Computed values

Calculations on BaPb2Rb2S4 (C2/m) with hybrid DFT (HSE06) yield a calculated energy gap of 1.9 eV.
With r²SCAN+U, we obtain for Rb2MoF6 (P-3m1) a Mo NQCC (absolute value) of 10.6 MHz, a highest Mo NQR frequency of 3.19 MHz, an electric field gradient Vzz at F of 7.48 ×10²¹ V/m² and an asymmetry parameter η of the F EFG tensor of 0.36.